GGA-PBEsol gives Ga3PAs2 (space group P3m1) a cell volume of 130.7 Å³, a number of formula units Z of 1 and a volume per atom of 21.78 Å³.

r2SCAN meta-GGA gives HfNiGe (space group Pnma) a cell volume of 180.9 Å³, a number of atoms in the cell of 12 and a volume per atom of 15.07 Å³.

HSEsol gives In3S (space group Imm2) (remark: doubtful: it relaxed to a cell whose proportions differ from the given one's by over 8%) a cell volume (8 atoms) of 203.7 Å³.

vdW-DF2 predicts that AsAt3 (space group R-3) has a cell volume (hexagonal axes) of 1143 Å³ and a number of formula units Z of 6.

GGA-PBEsol predicts that NaMgSb (space group P4/nmm) has a cell volume (Z = 2) of 162.0 Å³.

vdW-DF2 gives matlockite-type SrClF (space group P4/nmm) a cell volume of 126.1 Å³ and a number of atoms in the cell of 6.

PET-OMAD-S (machine-learned potential) gives Al3Ag (space group Pm-3m) a cell volume of 65.36 Å³, a number of atoms in the cell of 4 and a volume per atom of 16.34 Å³.

GGA-PBE gives zinc-blende GaSb (space group F-43m) a cell volume (8 atoms) of 240.0 Å³.

HSE06 hybrid DFT gives Ca4PBiCl2 (space group P2/m) a cell volume (Z = 1) of 230.4 Å³.

HSE06 hybrid DFT gives FrRb2Ag3Bi2 (space group R-3m) a cell volume (hexagonal axes, 24 atoms) of 904.3 Å³.

r2SCAN meta-GGA gives NaRa(CO3)F (space group P-6) a cell volume of 105.1 Å³ and a number of atoms in the cell of 7.

DFT-LDA predicts that Ta2NbRu (space group Fm-3m) has a cell volume of 253.8 Å³ and a number of atoms in the cell of 16.